Calculated properties

a rhombohedral Ga2O3 (01-12)/cubic MgS (100) junction was studied in r2SCAN+rVV10, where its ideal work of separation equals 1.91 J/m², its d_min (film–substrate) equals 2.04 Å and its potential step due to the interface dipole equals 0.798 eV. an orthorhombic La2TiO5 (001)/cubic SiGe (110) junction was studied in r2SCAN+rVV10, where its ideal work of separation equals 1.82 J/m², its d_min (film–substrate) equals 1.67 Å and its potential step due to the interface dipole equals -2.64 eV.